Simulation summary

Formula & Space group & Functional & Remark & Net magnetic moment [μB per formula unit] \\
\hline
Ti$_3$O$_4$ & Fmm2 & r²SCAN+U & - & 0.00 \\
NH$_3$Cl$_2$ & R3m & r²SCAN+D4 & - & 0.00 \\
Ni$_3$PtCuCo$_2$ & P$\bar{1}$ & DFT (PBEsol) & another spin order may be lower & 5.50 \\
TaTiN & P4/nmm & r²SCAN+rVV10 & - & 0.00 \\
BaVMo2O8 & P-3m1 & r²SCAN+U & - & 3.0 \\
Ir$_2$Fe & P$\bar{3}$m1 & hybrid DFT (HSE06) & other calculations of this phase find no net moment & 3.44 \\
Ru$_2$MoW & Pmm2 & DFT (r2SCAN) & - & 0.00 \\
LiCaSb & Pnma & DFT (r2SCAN) & - & 0.00 \\
L12 CrPt3 & Pm-3m & rVV10 & - & 2.65 \\
Tl$_2$Si$_2$Se$_5$ & Cmcm & DFT (r2SCAN) & - & 0.00 \\
cubic trivanadium silicide & - & BLYP & - & 0.00 \\
LiCu2CrO3 & P42/mnm & DFT (r2SCAN) & another spin order may be lower & 3.00 \\
Rb2VSe3 & C2/m & r²SCAN+rVV10 & - & 0.00 \\
Mn2NiRh & P4/mmm & DFT (r2SCAN) & - & 9.07 \\
Ni$_3$Co$_3$Ru$_2$ & P$\bar{4}$m2 & r²SCAN+rVV10 & another spin order may be lower & 11.19 \\
AlIrTa2O8 & Cmm2 & hybrid DFT (HSE06) & - & 0.00 \\
Ca3LaSb3 & R3c & r²SCAN+rVV10 & - & 0.00 \\
Mn6CuAlC2 & P4/mmm & DFT (PBEsol) & another spin order may be lower & 10.09 \\
K3FeF6 & Fm-3m & DFT (PBEsol) & other calculations of this phase find no net moment & 5.0 \\
zincblende GeSi & - & HSE06+D3 & - & 0.00 \\
CoZnRb$_2$F$_6$ & Fm$\bar{3}$m & r²SCAN+U & - & 0.00 \\
Co6PdNi & Pmm2 & DFT (LDA) & another spin order may be lower & 10.59 \\
SnF3 & C2/c & DFT (r2SCAN) & - & 0.00 \\
Ti$_2$N$_2$IBr & P2/c & r²SCAN+rVV10 & - & 0.00 \\
Cr$_2$ZnSe$_4$ & Fd$\bar{3}$m & B3LYP & - & 6.00 \\
Sn$_3$Zr$_5$O & P6$_3$/mcm & DFT (r2SCAN) & - & 0.00 \\
Mg$_3$SeS$_2$ & C2/c & DFT (r2SCAN) & - & 0.00 \\
Hf2Ni3 & I4/mmm & r²SCAN+rVV10 & the magnetic order is undecided & 0.00 \\
N$_2$H$_8$B$_4$O$_7$ & Fdd2 & r²SCAN+rVV10 & - & 0.00 \\
BaCaRuAlO6 & F-43m & DFT (LDA) & not the ground state & 1.48 \\
CuLi₂O₄V & Pmn2₁ & hybrid DFT (HSE06) & - & 0.00 \\
CrPbF$_6$ & I4/m & DFT (PBEsol) & another spin order may be lower & 2.0 \\